## glassy Al₀.₅₉Zr₀.₄₁O₁.₇₀₅
r²SCAN+rVV10 results
remark: a learned potential made the glass; this method failed its lab check; its conductivities tend to be low
Allen-Feldman thermal conductivity (100 K): 0.474 W/(m K)
Allen-Feldman thermal conductivity (150 K): 0.721 W/(m K)
Allen-Feldman thermal conductivity (200 K): 0.910 W/(m K)
Allen-Feldman thermal conductivity (250 K): 1.05 W/(m K)
Allen-Feldman thermal conductivity (400 K): 1.28 W/(m K)
Allen-Feldman thermal conductivity (500 K): 1.36 W/(m K)

## amorphous Ge48Sn13Te23Se16
r²SCAN+rVV10 results
remark: a learned potential made the glass; this method failed its lab check; its conductivities tend to be low
Allen-Feldman thermal conductivity (600 K): 0.199 W/(m K)

## glassy AlHfOxNy (Al:Hf = 56:44, O:N = 95:5)
r²SCAN+rVV10 results
remark: a learned potential made the glass; this method failed its lab check; its conductivities tend to be low
Allen-Feldman thermal conductivity (600 K): 1.09 W/(m K)

## amorphous B41Al40Si19 oxide
r²SCAN+rVV10 results
remark: a learned potential made the glass; this method failed its lab check; its conductivities tend to be low
Allen-Feldman thermal conductivity (600 K): 1.08 W/(m K)

## glassy Al₀.₄₇Hf₀.₃₆W₀.₁₇O₁.₉₃₅
r²SCAN+rVV10 results
remark: a learned potential made the glass; this method failed its lab check; its conductivities tend to be low
Allen-Feldman thermal conductivity (600 K): 0.932 W/(m K)

## glassy Hf₀.₆Al₀.₄O₁.₈
r²SCAN+rVV10 results
remark: a learned potential made the glass; this method failed its lab check; its conductivities tend to be low
Allen-Feldman thermal conductivity (600 K): 1.09 W/(m K)

## glassy Si–C–N (50 at.% Si, 36 at.% C and 14 at.% N, 2.302 g/cc)
r²SCAN+rVV10 results
remark: a learned potential made the glass; this method failed its lab check; its conductivities tend to be low
Allen-Feldman thermal conductivity (600 K): 1.13 W/(m K)

## glassy C–H (53 at.% C and 47 at.% H, 1.715 g/cc)
r²SCAN+rVV10 results
remark: a learned potential made the glass; this method failed its lab check; its conductivities tend to be low
Allen-Feldman thermal conductivity (600 K): 1.14 W/(m K)